- MgCrP2O7 (P-1): r²SCAN+U mean-field transition temperature T_MF 19 K, Curie-Weiss temperature θ_CW -7.6 K
- monoclinic ordered SrIn1.5Ga0.5 (Cm): r2SCAN unscreened free-carrier plasma energy ħω_p 2.81 eV, lowest unscreened intraband plasma energy over electric-field directions 2.33 eV, lowest plasmon frequency 11.24 eV, opaque-surface solar absorptance α_sol 42 %, light transmittance τ_v of a 10 nm layer 13 %, bandwidth of hyperbolic dispersion 0.00 eV
- Cd4MgSe4Te (Imm2): r²SCAN+rVV10 effective mass of electrons 0.12 m₀
- TaW3B4 (Pmm2): PBEsol atomic volume 10 Å3/atom
- YMgAlSe4 (Imma), interstitial H, in the growth that favours it most: r²SCAN+rVV10 with HSE06 band edges formation energy at the VBM for charge state +1 0.22 eV, formation energy at the VBM for charge state -1 2.74 eV
- orthorhombic BeZnGe2N4 (Aem2): PBEsol (remark: doubtful: it relaxed to a cell whose proportions differ from the given one's by over 8%) atomic volume 10 Å3/atom
- monoclinic Zn3(AsO4)2 (P21/c), Zn-on-As antisite defect (Zn_As): r²SCAN with HSE06 band edges (0/-1) thermodynamic transition level above the valence band edge 2.19 eV, (0/-1) thermodynamic transition level below the conduction band edge 2.19 eV, (-2/-3) thermodynamic transition level above the valence band edge 3.27 eV, (-2/-3) thermodynamic transition level below the conduction band edge 1.11 eV
- monoclinic Ag2HgTcF8 (P2/m): r2SCAN F 2p electron count per atom (filled states) 5.6, occupied F 2p band center relative to the valence band maximum -4.55 eV
- tetragonal Li2YbTaF8 (I-4): HSE06 calculated E_g^dir 1.54 eV
- cubic BN (F-43m), interstitial As diffusion, zinc-blende, charge state +5: r2SCAN (remark: In r2SCAN a form with the displaced host atom further from the guest, or the host further rearranged, lies up to 1.0 eV below the lowest compact form) migration barrier in all three dimensions 7.20 eV
- monoclinic ordered Mg0.25Hg0.75S0.25Se0.5Te0.25 (Cm), +2.4% (100) biaxial strain: PBEsol (remark: without LO-TO splitting) highest Γ-point phonon frequency 300 cm^-1
- hexagonal WN(0001) on top of wurtz-kesterite Ag2ZnSiS4(010): r²SCAN+rVV10 smallest cross-interface atomic separation 2.33 Å, interface dipole 0.762 eV
- ZnSe, Se vacancy neighboring Zn-site In (V_Se–In_Zn): HSE06 μ_spin(q = +3) 0 μB, μ_spin(q = +1) 0 μB, μ_spin(q = -1) 0 μB
- hexagonal LiSrP (P63/mmc), for T = 600 K: r2SCAN frequency at which the normalised accumulated lattice thermal conductivity for 100 nm crystallites reaches 50% 76 cm^-1, frequency at which the normalised accumulated lattice thermal conductivity for 100 nm crystallites reaches 90% 202 cm^-1
- tetragonal AgCu2InBi2 (P-4m2): PBEsol mean density of states in a window of roughly ±0.4 eV centred on E_F 0.364 states/eV per atom
- MgIn2SnAs4 (I-42m), interstitial H: r²SCAN+rVV10 with HSE06 band edges (+1/0) thermodynamic transition level above the valence band edge 0.91 eV, (+1/0) thermodynamic transition level below the conduction band edge 0.01 eV